r2SCAN+U gives orthorhombic Ba1 F11 Np2 (Ima2) a fully spin-polarised energy range at the top of the valence band of 2.57 eV and a fully spin-polarised energy range at the bottom of the conduction band of 0.81 eV.
r2SCAN with spin–orbit coupling gives LaZr2F11 (Ibam) a valence-band spin-splitting energy of 0.00 meV, a spin-splitting coefficient αVB of 0.00 eV Å, an energy separation of the spin-split conduction bands of 0.00 meV and a coefficient α of the linear-in-k spin splitting in the conduction band of 0.00 eV Å.
r2SCAN meta-GGA gives La4Zn2In (R-3m) a La 5d projected DOS at the Fermi level (states/eV per La atom) of 1.16, a La 4f projected DOS at the Fermi level (states/eV per La atom) of 0.098, a Zn 3d projected DOS at the Fermi level (states/eV per Zn atom) of 0.015, an In 5s projected DOS at the Fermi level (states/eV per In atom) of 0.038 and an In 5p projected DOS at the Fermi level (states/eV per In atom) of 0.20.
r2SCAN meta-GGA gives orthorhombic Au2 Zn3 (Cmcm) a mean Bader charge on gold atoms of -0.71 e and a mean Bader charge on zinc atoms of 0.47 e.
r2SCAN+rVV10 gives rhombohedral Nd1 Rb1 Se2 (R-3m) a main component Vzz of the EFG tensor at Rb of -4.35 ×10²¹ V/m², a Rb-site field-gradient asymmetry parameter of 0.00, a magnitude of the Rb quadrupole coupling constant of 14.0 MHz, a position of the highest-frequency peak in the rubidium NQR spectrum of 7.02 MHz, a main component Vzz of the EFG tensor at Se of 0.118 ×10²¹ V/m² and a Se-site field-gradient asymmetry parameter of 0.00.
r2SCAN+D3(BJ) gives Ti2Cu3 (P4/nmm) (+3.6% biaxial strain in the (001) plane, other dimensions held) a N(E) within ~0.2 eV of EF of 0.354 states/eV per atom, a spin polarisation near the Fermi level of -4.05 %, a max. atomic spin moment ms of 0.342 μB, an energy relative to the unstrained structure of 34.62 meV atom⁻¹ and a mean in-plane stress (negative in compression) of 10.69 GPa.
r2SCAN meta-GGA predicts that trigonal Ag3 Mg4 Rh2 (P-3m1) has an energy width ΔE of the hyperbolic window of 0.00 eV and a ⟨ε2^inter⟩ (800–2500 nm) of 40.
r2SCAN+rVV10 gives Tm5Sb3 (Pnma) a number of electrons outside the atoms per formula unit of 0.16.
r2SCAN meta-GGA gives orthorhombic Ba4 Cl5 Sb1 (Immm) (remark: without LO-TO splitting) a highest optical phonon frequency at Γ of 179 1/cm.
r2SCAN+rVV10 gives ZnGa2O4(111) (Fd-3m) on top of K3Bi(0001) (P6_3/mmc) a work of separation W_sep of 1.71 J m-2, a minimum atom–atom distance between film and substrate of 2.46 angstrom and an interface dipole barrier of 0.985 eV.
r2SCAN+rVV10 gives amorphous Si0.68Li0.32O1.52 (remark: a learned potential made the glass) a mass density of 2.307 g cm⁻³, a Young's modulus E of 62.243 GPa, an average cation coordination number of 3.894, an avg. bond length of 1.732 angstrom and a ΔE_form of -2.850 eV per atom.
r2SCAN meta-GGA predicts that tetragonal Cu2 Sn2 Y1 (P4/nmm) has a DOS(EF) (with SOC) of 0.30 per eV per atom.
r2SCAN meta-GGA gives tetragonal Fe1 Ru2 W1 (P4/mmm) a W 5d projected DOS at the Fermi level (states/eV per W atom) of 0.36, a Fe 3d projected DOS at the Fermi level (states/eV per Fe atom) of 0.67 and a Ru 4d projected DOS at the Fermi level (states/eV per Ru atom) of 0.72.
r2SCAN+rVV10 gives amorphous Si0.9Ba0.1OxNy (N/(N+O) = 0.55) (remark: a learned potential made the glass) a constant-volume specific heat (harmonic approximation, 100 K) of 0.190 J/g·K, a constant-volume specific heat (harmonic approximation, 150 K) of 0.313 J/g·K, a constant-volume specific heat (harmonic approximation, 200 K) of 0.422 J/g·K, a constant-volume specific heat (harmonic approximation, 250 K) of 0.517 J/g·K, a constant-volume specific heat (harmonic approximation, 300 K) of 0.597 J/g·K and a constant-volume specific heat (harmonic approximation, 400 K) of 0.718 J/g·K.
r2SCAN meta-GGA gives hexagonal In1 Pt2 Sn1 (P-6m2) a ρλ along the worst axis of 18.2 ×10⁻¹⁶ Ω m².
r2SCAN meta-GGA gives orthorhombic Hf1 Ni3 Sc2 (Cmmm) a n(Sc 3d) per atom summed over filled states of 1.9, a band center ε_3d − EF of occupied Sc states of -2.20 eV, a n(Hf 5d) per atom summed over filled states of 3.2, a band center ε_5d − EF of occupied Hf states of -2.77 eV, a n(Ni 3d) per atom summed over filled states of 8.8 and a band center ε_3d − EF of occupied Ni states of -2.21 eV.
r2SCAN meta-GGA predicts that Ag3IF3 (C2/m) has a main component Vzz of the EFG tensor at I of -50.5 ×10²¹ V/m², an I-site field-gradient asymmetry parameter of 0.70, a magnitude of the I quadrupole coupling constant of 840 MHz and a position of the highest-frequency peak in the iodine NQR spectrum of 233 MHz.
r2SCAN+rVV10 predicts that orthorhombic Mo1 Pd2 (Cmcm) (remark: doubtful: it includes the strain energy of another functional's geometry) has a formation energy per atom of -0.09 eV per atom.
Experimentally, KTaO3 (Pm-3m) has a band gap of 3.5 eV (perovskite). G0W0@r2SCAN, plus r2SCAN's shift by spin-orbit coupling gives KTaO3 (Pm-3m) (on the r2SCAN structure) a calculated band-gap energy of 3.75 eV.
r2SCAN+rVV10 gives monoclinic Ir1 Pd2 Se6 (C2/m) a C11 of 86.3 GPa, a C12 of 35.2 GPa, a C13 of 52.1 GPa, a C22 of 163 GPa, a C23 of 63.8 GPa and a C33 of 105 GPa.
r2SCAN meta-GGA predicts that tetragonal Bi2 Cs2 Lu2 S1 (I4/mmm) has a formation energy per atom of -1.19 eV per atom.
DFT (PBEsol) predicts that a Ga dopant on a Zn site in tetragonal Sr4 Zn1 (I4/mmm) (1 in 5) has a substitution energy E_sub of -0.52 eV.
DFT (PBEsol) gives hexagonal Eu (europium) (P6_3/mmc) a magnetization M of 7.52 μB per atom.
r2SCAN meta-GGA gives rhombohedral Ga3 Mn1 Rh4 (R-3m) an ε″ (interband, 0.5 eV) of 21, an ε″ (interband, 0.75 eV) of 25, an ε″ (interband, 1 eV) of 27, an ε″ (interband, 1.25 eV) of 23, an ε″ (interband, 1.5 eV) of 20 and an ε″ (interband, 2 eV) of 18.
HSE06+D3 gives monoclinic C4 O2 Te4 (P2_1/c) a ρ of 4.069 g cm⁻³, a mean nearest-neighbour (NN) spacing of 1.586 angstrom, a unit cell dimension a of 4.496 angstrom, a lattice constant b of 13.03 angstrom, a c-axis length of 8.251 angstrom and a conventional unit cell angle β of 94.23 deg.
r2SCAN meta-GGA gives Ba3MgGeN4 (Pnna) a valence-band separation Ev1 − Ev2 of 0.00 eV.
HISS gives rhombohedral Al1 Ba2 Ga1 (R3m) a lowest zone-center optical phonon frequency (negative if imaginary) of 55.39 1/cm.
r2SCAN meta-GGA predicts that orthorhombic Al1 In2 Pt2 Rh1 Zr3 (Amm2) has a C44 of 69.1 GPa, a C55 of 81.6 GPa and a C66 of 78.3 GPa.
As measured, Au on HfO2 has a Schottky barrier for electrons of 3.7 eV (ALD film on (100) Si, internal photoemission). r2SCAN+rVV10 with HSE06 band edges predicts that Au(100) (Fm-3m) deposited on HfO2(11-1) (P2_1/c) (remark: this method failed a lab check: a barrier's change between two metals on one substrate) has a ΦBn of 2.45 eV and a ΦBp of 3.22 eV.
r2SCAN meta-GGA gives hollandite BaRu6O12 (P4/n) (at 300 K) a median mean free path of heat-carrying phonons of 38 nm, a median group velocity of heat-carrying phonons of 2.5 km s⁻¹ and a median phonon lifetime (heat-carrying modes) of 14 ps.
r2SCAN+rVV10 predicts that Sb6Te2Se (P-3m1) has a ρ of 5.92 g cm⁻³, an energy above the convex hull of competing phases of 30 meV atom⁻¹, a cohesive energy of 2.78 eV per atom and a density of states at the Fermi level of 0.05 per eV per atom.
r2SCAN+U+rVV10 gives tetragonal Br4 Fe1 K1 Li1 (I-4) a magnetization M of 0.00 μB per atom.